Simulation summary

r2SCAN+rVV10 with HSE06 band edges predicts that P63/mmc Hf(0001) on Fm-3m CaF2(111) (remark: this method failed a lab check: a barrier's change between two metals on one substrate) has an n-type Schottky barrier of 2.01 eV and a p-type Schottky barrier of 7.48 eV. r2SCAN with HSE06 band edges predicts that W on BAs(001) (remark: this method failed a lab check: a barrier's change between two contacts on one III–V crystal; this method failed a lab check: a barrier's change between two nitrides or other such compounds on Si or Ge) has an n-type Schottky barrier of 1.24 eV and a p-type Schottky barrier of 0.518 eV. r2SCAN+rVV10 with HSE06 band edges gives ML antimonene in contact with HfTe2 (remark: this method failed a lab check: a barrier's change between two contacts, against spectra) an n-type Schottky barrier of 1.401 eV and a p-type Schottky barrier of 0.068 eV. r2SCAN+rVV10 with HSE06 band edges predicts that P-3m1 SiTe2(10-10) on P21/c LaVO4(001) (remark: this method failed a lab check: a barrier's change between two metals on one substrate) has an n-type Schottky barrier of 2.83 eV and a p-type Schottky barrier of 2.29 eV.